Computed values

According to r2SCAN, the La-Au-In compound La3Au2In9 [No. 71] has a unit cell volume (28 atoms) of 717.4 Å³.

According to r2SCAN+rVV10, the lead mercury tin selenide Pb2HgSnSe4 [No. 10] has a volume of the unit cell of 214.9 Å³, a number of atoms in the cell of 8 and a volume per atom of 26.86 Å³.

At the r2SCAN level, Li3Y3Te2O12 [Ia-3d] shows a unit cell volume (Z = 8) of 1853 Å³.

According to r2SCAN, the indium gallium aluminum nitride In2GaAlN4 [No. 82] has a volume of the conventional unit cell of 208.2 Å³ and a number of formula units Z of 2.